{"compound": "β-Si3N4", "system": "Si_N–O_i complex", "method": "HSE", "remark": "Si_N–O_i(+1) can rearrange into a lower defect; the host may rearrange around Si_N–O_i(+1); Si_N–O_i can rearrange into a lower defect", "(-1/+1) charge transition level above the VBM [eV]": 2.29, "(-1/+1) charge transition level below the CBM [eV]": 3.49}
{"compound": "non-crystalline hafnium zirconium aluminum silicon oxynitride (Hf0.68Zr0.17Al0.1Si0.05O1.418N0.355)", "method": "r²SCAN+rVV10", "remark": "a learned potential made the glass", "Cahill-Pohl minimum thermal conductivity at 300 K [W/mK]": 0.96, "Cahill-Pohl minimum thermal conductivity at high temperature [W/mK]": 1.1, "speed of sound (longitudinal) [km s⁻¹]": 5.09, "transverse sound speed cT [km s⁻¹]": 2.67}
{"compound": "VHf2Te6", "space_group": "No. 12", "method": "HSE", "theoretical energy band gap [eV]": 0.0}
{"compound": "NpTl2Li2Se4", "space_group": "No. 12", "method": "r²SCAN+rVV10", "magnetization M [Bohr magnetons per atom]": 0.0}